ScOsSi (Pnma) by DFT-r2SCAN -> surface energy for the energetically favored orientation and termination 1.62 J/m²
Rb3Ca2Cl2F5 (I4/mmm) by DFT-r2SCAN -> effective mass of electrons 0.49 m_0
indium orthovanadate-V, conduction-band electrons by HSE06+SOC -> Seebeck coefficient (1e+18 cm⁻³ doping, 600 K) -733 μV K⁻¹, Seebeck coefficient (1e+19 cm⁻³ doping, 600 K) -535 μV K⁻¹, Seebeck coefficient (1e+20 cm⁻³ doping, 600 K) -338 μV K⁻¹, Seebeck coefficient (1e+21 cm⁻³ doping, 600 K) -152 μV K⁻¹
potassium chromium chloride K4Cr3Cl10 (I4/mmm, no. 139) by r2SCAN+U+rVV10 -> spin polarization P of the electric current 100 %
barium palladium phosphide BaPdP (I4_1md, no. 109), (100) surface, 8.7 Å thick layer by r2SCAN+SOC -> near-Fermi-level density of states (DOS, window half-width ≈ 0.2 eV) 0.692 states/eV per atom
a-Ge0.51Ti0.49Ox by r2SCAN+rVV10 (remark: a learned potential made the glass) -> specific heat capacity in the harmonic approximation at 100 K 0.228 J/g·K, specific heat capacity in the harmonic approximation at 150 K 0.348 J/g·K, specific heat capacity in the harmonic approximation at 200 K 0.442 J/g·K, specific heat capacity in the harmonic approximation at 250 K 0.516 J/g·K, specific heat capacity in the harmonic approximation at 300 K 0.574 J/g·K, specific heat capacity in the harmonic approximation at 400 K 0.651 J/g·K
Fe-Ni compound Fe3Ni2 (Pmna, no. 53), (001) surface, 11.3 Å thick layer by DFT (LDA) (remark: doubtful: it includes the strain energy of another functional's geometry) -> surface energy γ 3.04 J/m²
Ba2PbSnSe3S (Pm, no. 6) by DFT-PBEsol -> minimum optical phonon frequency ω_min at the Γ point (imaginary modes negative) 33.53 cm^-1
Cu2As on top of 6H-SiC(0001) by r2SCAN with HSE06 band edges (remark: this method failed its lab check) -> electron barrier height 0.94 eV, hole barrier height 1.97 eV
P4/nmm PbClF(001) on P63/mmc Na3P(0001) by r2SCAN+rVV10 -> ideal work of separation 0.367 J/m², minimum interfacial distance 2.69 Å, interface dipole potential step ΔV 1.07 eV
magnesium vanadium oxide Mg7V8O15 (Immm, no. 71) by DFT-HSE06 -> computed direct gap E_g^dir 2.87 eV
Sr-Pd-Au compound Sr2Pd5Au5 (Pmmm, no. 47) by DFT-r2SCAN -> Sr 4d partial density of states at the Fermi level per eV per Sr atom 0.11, Pd 4d partial density of states at the Fermi level per eV per Pd atom 0.43, Au 5d partial density of states at the Fermi level per eV per Au atom 0.073